First-principles data

[r2SCAN+rVV10] film of Cd(101̄0) [P6₃/mmc] on Zr₃Te(100) [I4̄]: work of separation = 2.03 J/m², shortest distance across = 2.98 Å, contact potential = 0.94 eV
[r2SCAN + spin-orbit coupling] SnSiP₃ (space group Pnma), n-type conduction (remark: The undoped crystal's own electrons and holes change the coefficient by 10 μV/K or more up to 10²¹ per cm³ at 300 K, up to 10²¹ at 600 K and up to 10²¹ at 900 K, and the second set's often at heavier doping and lower temperature too. Those values hang on the overlap, and on giving electrons and holes the same relaxation time. r2SCAN can close a real gap. HSE06 gives these bands no gap): highest power factor over relaxation time (300 K) = 0.033 ×10¹⁰ W/(m K² s), highest power factor over relaxation time (600 K) = 0.10 ×10¹⁰ W/(m K² s), highest power factor over relaxation time (900 K) = 0.24 ×10¹⁰ W/(m K² s)
[r2SCAN+rVV10 with HSE06 band edges] Ge4Se3S (space group P-1), Se vacancy, site 2i at 0.3 0.3 0.35, in the growth that favours it most (remark: further charges may be stable): formation energy with Fermi level in mid gap = 1.88 eV
[r2SCAN] HfMnCo4 (space group F-43m): electrons per atom (filled shells, Hf 5d) = 3.3, band centre from the Fermi level (filled shells, Hf 5d) = -2.85 eV, electrons per atom (filled shells, Mn 3d) = 5.6, band centre from the Fermi level (filled shells, Mn 3d) = -2.78 eV, electrons per atom (filled shells, Co 3d) = 7.8, band centre from the Fermi level (filled shells, Co 3d) = -2.72 eV
[r2SCAN] Ce₂NiSe₄ (space group P2₁/m): magnetisation = 0.090 T, spin polarisation at Fermi level = 77 %
[r2SCAN] Mg2VIr3 (space group Cmmm): states at the Fermi level = 0.23 per eV per atom
[r2SCAN] KN₅ (potassium pentazolate) (space group Pnma): elastic constant (C11) = 19.9 GPa, elastic constant (C12) = 12.3 GPa, elastic constant (C13) = 14.5 GPa, elastic constant (C22) = 46.6 GPa, elastic constant (C23) = 8.8 GPa, elastic constant (C33) = 32.5 GPa
[r2SCAN+U] Cu₂NiO₃ (space group Pmmn): rms displacement at 298 K (Cu, a) = 0.064 Å, rms displacement at 298 K (Cu, b) = 0.074 Å, rms displacement at 298 K (Cu, c) = 0.090 Å, rms displacement at 298 K (Ni, a) = 0.061 Å, rms displacement at 298 K (Ni, b) = 0.074 Å, rms displacement at 298 K (Ni, c) = 0.073 Å
[PET-OMat-S (machine-learned potential)] Ti₆AgGe (space group P6̄m2): lowest optical phonon at the zone centre (negative if imaginary) = 120.8 cm⁻¹
[r2SCAN with the gap of HSE06, with independent particles] CaHfGe₂S₆ (space group R3): film's extinction coefficient k at 193 nm = 1.27, film's refractive index n at 193 nm = 2.70
[PBEsol] In6WO12 (space group R-3), -1.5% biaxial strain in the (0001) plane (remark: without LO-TO splitting): highest zone-center phonon = 804 cm⁻¹
[r2SCAN+rVV10] Ba2ZnBiAs (space group P21/m): bulk modulus = 30 GPa
[HSE06] α-quartz SiO2 (space group P3221), As on Si's site: transition level above valence band (+1/0) = 4.30 eV, transition level below conduction band (+1/0) = 3.51 eV, transition level above valence band (0/-1) = 4.46 eV, transition level below conduction band (0/-1) = 3.35 eV
[r2SCAN] Mn2Al9 (space group P21/c) (remark: metallic, and in good metals electrons carry most of the heat): bulk over shear modulus = 1.64, longitudinal sound speed = 6.28 km/s, transverse sound speed = 3.64 km/s, mean sound speed = 4.04 km/s, Debye temperature = 483 K, minimum lattice thermal conductivity = 1.2 W/(m K)
[r2SCAN] theta-aluminum oxide, Hf(Al)-Hf(Al) associate: transition level above valence band (+2/+1) = 3.86 eV, transition level above valence band (+1/0) = 4.38 eV
[HSE06] Fr₂MnBr₆ (space group Fm3̄m): sizes of the largest moments within atomic spheres (Mn) = 3.58 μB